- hexagonal LiBa3Os2O9 [P63/mmc]: r²SCAN N_5d(EF) of Ba in states/(eV·Ba atom) 0.055, N_5d(EF) of Os in states/(eV·Os atom) 0.97, N_2p(EF) of O in states/(eV·O atom) 0.25
- monoclinic Ti2TaC2 [C2/c]: r²SCAN N_3d(EF) of Ti in states/(eV·Ti atom) 0.62, N_5d(EF) of Ta in states/(eV·Ta atom) 0.51, N_2p(EF) of C in states/(eV·C atom) 0.097
- tetragonal LaMnFeP2 [I-4m2]: r²SCAN N_5d(EF) of La in states/(eV·La atom) 0.35, N_4f(EF) of La in states/(eV·La atom) 0.053, N_3d(EF) of Mn in states/(eV·Mn atom) 0.44, N_3d(EF) of Fe in states/(eV·Fe atom) 0.72, N_3p(EF) of P in states/(eV·P atom) 0.097
- FeNi3Ga2 [P-3m1]: r²SCAN N_3d(EF) of Fe in states/(eV·Fe atom) 0.92, N_3d(EF) of Ni in states/(eV·Ni atom) 0.63, N_4s(EF) of Ga in states/(eV·Ga atom) 0.053, N_4p(EF) of Ga in states/(eV·Ga atom) 0.24
- orthorhombic V4Rh3Pt [Pmma]: r²SCAN N_3d(EF) of V in states/(eV·V atom) 1.26, N_4d(EF) of Rh in states/(eV·Rh atom) 0.42, N_5d(EF) of Pt in states/(eV·Pt atom) 0.26
- Ba2YTiO6 [Fm-3m]: r²SCAN N_5d(EF) of Ba in states/(eV·Ba atom) 0.047, N_4d(EF) of Y in states/(eV·Y atom) 0.021, N_3d(EF) of Ti in states/(eV·Ti atom) 0.010, N_2p(EF) of O in states/(eV·O atom) 0.71
- Sr5Mg2In [Pbam]: r²SCAN N_4d(EF) of Sr in states/(eV·Sr atom) 0.75, N_5s(EF) of In in states/(eV·In atom) 0.020, N_5p(EF) of In in states/(eV·In atom) 0.71
- monoclinic Ca2Ni2Sn3 [C2/m]: r²SCAN N_3d(EF) of Ca in states/(eV·Ca atom) 0.41, N_3d(EF) of Ni in states/(eV·Ni atom) 0.43, N_5s(EF) of Sn in states/(eV·Sn atom) 0.040, N_5p(EF) of Sn in states/(eV·Sn atom) 0.34
- tetragonal Ba2Ag5Ga3 [P-4m2]: r²SCAN N_5d(EF) of Ba in states/(eV·Ba atom) 0.49, N_4d(EF) of Ag in states/(eV·Ag atom) 0.044, N_4s(EF) of Ga in states/(eV·Ga atom) 0.053, N_4p(EF) of Ga in states/(eV·Ga atom) 0.46
- orthorhombic LaCuGa2 [Cmmm]: r²SCAN N_5d(EF) of La in states/(eV·La atom) 1.09, N_4f(EF) of La in states/(eV·La atom) 0.088, N_3d(EF) of Cu in states/(eV·Cu atom) 0.20, N_4s(EF) of Ga in states/(eV·Ga atom) 0.037, N_4p(EF) of Ga in states/(eV·Ga atom) 0.51
- orthorhombic La2Au [Pnma]: r²SCAN N_5d(EF) of La in states/(eV·La atom) 0.91, N_4f(EF) of La in states/(eV·La atom) 0.12, N_5d(EF) of Au in states/(eV·Au atom) 0.077
- monoclinic Sr2PdRhO6 [C2/m]: r²SCAN N_4d(EF) of Sr in states/(eV·Sr atom) 0.040, N_4d(EF) of Pd in states/(eV·Pd atom) 0.43, N_4d(EF) of Rh in states/(eV·Rh atom) 0.37, N_2p(EF) of O in states/(eV·O atom) 0.16
- tetragonal Ba2MgZn4Al3 [P-4m2]: r²SCAN N_5d(EF) of Ba in states/(eV·Ba atom) 0.75, N_3d(EF) of Zn in states/(eV·Zn atom) 0.011, N_3p(EF) of Al in states/(eV·Al atom) 0.60
- orthorhombic Sn2Te3 [Pnma]: r2SCAN+rVV10 N_5s(EF) of Sn in states/(eV·Sn atom) 0.048, N_5p(EF) of Sn in states/(eV·Sn atom) 0.033, N_5s(EF) of Te in states/(eV·Te atom) 0.005, N_5p(EF) of Te in states/(eV·Te atom) 0.11
- cubic Y2Rh6SiB [Fm-3m]: r²SCAN N_4d(EF) of Y in states/(eV·Y atom) 0.043, N_4d(EF) of Rh in states/(eV·Rh atom) 1.14, N_3p(EF) of Si in states/(eV·Si atom) 0.016, N_2p(EF) of B in states/(eV·B atom) 0.018
- orthorhombic Ba2Pd3As3 [Immm]: r²SCAN N_5d(EF) of Ba in states/(eV·Ba atom) 0.20, N_4d(EF) of Pd in states/(eV·Pd atom) 0.27, N_4s(EF) of As in states/(eV·As atom) 0.026, N_4p(EF) of As in states/(eV·As atom) 0.38
- Y4ZnGa3 [Pmm2]: r²SCAN N_4d(EF) of Y in states/(eV·Y atom) 0.93, N_3d(EF) of Zn in states/(eV·Zn atom) 0.018, N_4s(EF) of Ga in states/(eV·Ga atom) 0.009, N_4p(EF) of Ga in states/(eV·Ga atom) 0.36
- orthorhombic Mn2Al [Cmcm]: r²SCAN N_3d(EF) of Mn in states/(eV·Mn atom) 0.76, N_3p(EF) of Al in states/(eV·Al atom) 0.27
- Ho3Ru2Ge3 [Cmcm]: r²SCAN N_5d(EF) of Ho in states/(eV·Ho atom) 0.39, N_4d(EF) of Ru in states/(eV·Ru atom) 0.50, N_4s(EF) of Ge in states/(eV·Ge atom) 0.019, N_4p(EF) of Ge in states/(eV·Ge atom) 0.18
- orthorhombic Y2Fe3Rh2B4 [Fmmm]: r²SCAN N_4d(EF) of Y in states/(eV·Y atom) 0.15, N_3d(EF) of Fe in states/(eV·Fe atom) 0.30, N_4d(EF) of Rh in states/(eV·Rh atom) 0.067, N_2p(EF) of B in states/(eV·B atom) 0.047
- orthorhombic CoRh2TeO8 [Cmmm]: r2SCAN+U N_3d(EF) of Co in states/(eV·Co atom) 0.087, N_4d(EF) of Rh in states/(eV·Rh atom) 0.12, N_5s(EF) of Te in states/(eV·Te atom) 0.001, N_5p(EF) of Te in states/(eV·Te atom) 0.001, N_2p(EF) of O in states/(eV·O atom) 0.033
- hexagonal Ba2Ag6Zn3 [P-62m]: r²SCAN N_5d(EF) of Ba in states/(eV·Ba atom) 0.66, N_4d(EF) of Ag in states/(eV·Ag atom) 0.029, N_3d(EF) of Zn in states/(eV·Zn atom) 0.005
- monoclinic Cu3S2Cl2 [P2/m]: r²SCAN N_3d(EF) of Cu in states/(eV·Cu atom) 0.40, N_3p(EF) of S in states/(eV·S atom) 0.37, N_3p(EF) of Cl in states/(eV·Cl atom) 0.14
- monoclinic RuAu3Zn6 [P21/m]: r²SCAN N_4d(EF) of Ru in states/(eV·Ru atom) 0.84, N_5d(EF) of Au in states/(eV·Au atom) 0.071, N_3d(EF) of Zn in states/(eV·Zn atom) 0.007